formula; symmetry; functional; result
Co2Sn3; P63/mmc; PBEsol; "cell volume V (10 atoms) 180.2 Å³; volume per atom 18.02 Å³"
Ta3AsP2; Fdd2; GAM; "cell volume V 738.4 Å³; number of atoms in the cell 48"
HfZrPt2Ga4; Amm2; PBEsol; "cell volume V 262.6 Å³; number of formula units Z 2"
CsLaSiS4; Pnma; r²SCAN+rVV10; "cell volume V 774.5 Å³; number of atoms in the cell 28"
Li2MgTl; Fm-3m; PET-OMAD-S (machine-learned potential); "cell volume V (Z = 4) 296.7 Å³; volume per atom 18.55 Å³"
GaAl4; R-3m; r2SCAN; "cell volume V (hexagonal axes) 486.9 Å³; number of formula units Z 6"
LiGaSeS; I2_12_12_1; mBEEF; "cell volume V 345.6 Å³; number of formula units Z 4"
Ca2Ni7; R-3m; r2SCAN; cell volume V (hexagonal axes, 54 atoms) 751.7 Å³